Q: What does r2SCAN+rVV10 give for Zn2GeS4 in #82?
A: The K_0 is 54 GPa.

Task: estimate the HSE06 result for CaSn2O4 in #74.
Answer: calculated E_gap 2.37 eV